Sn4GeSi3 [Pm]; GFN1-xTB (tight binding); unit cell volume: 216.5 Å³; number of formula units Z: 1
C₂₀H₁₆FeN₆O₁₀ [P-1]; r2SCAN+rVV10; unit cell volume: 491.3 Å³; number of formula units Z: 1; volume per atom: 9.270 Å³
Ba₂Ag₂Bi₂Se₅S [Pm]; r2SCAN; unit cell volume: 345.8 Å³; number of formula units Z: 1
GdPd₂GaSi₂ [Cmmm]; r2SCAN; unit cell volume: 199.6 Å³; number of formula units Z: 2
LaTiO₂S [P4/mmm]; PW91; unit cell volume: 76.85 Å³; number of atoms in the cell: 5
ZnFeO₂ [Fdd2]; r2SCAN+U; unit cell volume: 387.5 Å³; number of formula units Z: 8
Ga₃AsS₃ [P222₁]; r2SCAN+rVV10; unit cell volume: 303.7 Å³; number of formula units Z: 2
HoPaS₄ [P2/m]; r2SCAN+rVV10; unit cell volume (6 atoms): 158.9 Å³
Cr₅B₃ [I4/mcm]; PBE0; unit cell volume (32 atoms): 297.0 Å³; volume per atom: 9.280 Å³
CdMgTe2 [P-4m2]; PET-OMAD-S+D3(BJ) (machine-learned potential); unit cell volume (4 atoms): 130.0 Å³
CaCuAl [P-62m]; HSE06; unit cell volume (Z = 3): 183.4 Å³
Li₃AgGe [P6₃mc]; r2SCAN+rVV10; unit cell volume (20 atoms): 314.4 Å³; volume per atom: 15.72 Å³
MoWTi₂Si₂Ge₆ [C2]; r2SCAN+SOC; unit cell volume: 361.1 Å³; number of atoms in the cell: 24
Na₂HgGe [Cmcm]; r2SCAN; unit cell volume (16 atoms): 405.4 Å³
Ta₂MoO₆ [P-31m]; r2SCAN+U; unit cell volume (Z = 1): 107.2 Å³; volume per atom: 11.91 Å³
CdZnTe₂ [R3m]; PW91; unit cell volume (hexagonal axes): 392.6 Å³; number of formula units Z: 3; volume per atom: 32.72 Å³
ScTiP [P4/nmm]; r2SCAN; unit cell volume: 99.69 Å³; number of atoms in the cell: 6
MoMnAl [I4mm]; PBEsol; unit cell volume: 79.44 Å³; number of atoms in the cell: 6
In₅NP₄ [Imm2]; r2SCAN; unit cell volume (Z = 2): 467.6 Å³
CaSn₂N₂ [P-3m1]; HSE06; unit cell volume (Z = 1): 90.30 Å³
MgPtPdGe [F-43m]; PBEsol; unit cell volume (Z = 4): 241.5 Å³; volume per atom: 15.09 Å³
LiBiF₄ [R-3m]; LDA; unit cell volume (hexagonal axes): 229.5 Å³; number of atoms in the cell: 18
KNaCl₂ [R-3m]; r2SCAN; unit cell volume (hexagonal axes): 632.6 Å³; number of formula units Z: 6
MgGa₂Te₄ [I-42m]; r2SCAN; unit cell volume: 453.3 Å³; number of atoms in the cell: 14